Calculated properties

1. C1 Si5 (space group P2/c, no. 13): PET-OMat-S (machine-learned potential) formation enthalpy 0.14 eV atom⁻¹
2. Al1 Co2 Si1 (space group P4/mmm, no. 123): r2SCAN meta-GGA formation enthalpy -0.52 eV atom⁻¹
3. Ag12 Al3 Mg1 (space group P4/mmm, no. 123): r2SCAN meta-GGA formation enthalpy -0.05 eV atom⁻¹
4. O12 Pd1 Pu3 Rb2 (space group R-3, no. 148): r2SCAN+U formation enthalpy -2.16 eV atom⁻¹
5. Ir2 Mg1 Sc3 (space group P4/mmm, no. 123): r2SCAN meta-GGA formation enthalpy -0.79 eV atom⁻¹
6. B10 Cs2 K2 O17 (space group C2/c, no. 15): r2SCAN meta-GGA formation enthalpy -2.58 eV atom⁻¹
7. ScTi7As8 (space group Cm): DFT (PBEsol) formation enthalpy -1.03 eV atom⁻¹
8. C16H14N2NiO5 (space group P-1): r2SCAN+rVV10 formation enthalpy -0.34 eV atom⁻¹